First-principles data

r²SCAN+rVV10 predicts that rhombohedral Cu2Te3 [R-3m, #166] has a modulus of elasticity in shear of 15.9 GPa, a modulus of elasticity in tension of 44.1 GPa, a ν of 0.39, a density ρ of 7.66 g cm⁻³, a B of 65.1 GPa and a universal anisotropy factor A_U of 3.7.